DFT results

| Formula | Symmetry | System | Theory | Result |
|---|---|---|---|---|
| C$_{2}$NbTa(10$\bar{1}$1) surface | R$\bar{3}$m, No. 166 | outermost layer a half layer of Nb, subsurface C | DFT (r2SCAN) | surface energy σ 2.8 J m⁻² |
| O$_{8}$Pt$_{3}$Zn$_{2}$ | C2/m, No. 12 | mobile holes (h⁺) | HSE06 + SOC | thermopower at 300 K for a doping level of 1e+18 cm⁻³ 603 uV/K; thermopower at 300 K for a doping level of 1e+19 cm⁻³ 406 uV/K; thermopower at 300 K for a doping level of 1e+20 cm⁻³ 222 uV/K; thermopower at 300 K for a doping level of 1e+21 cm⁻³ 92 uV/K |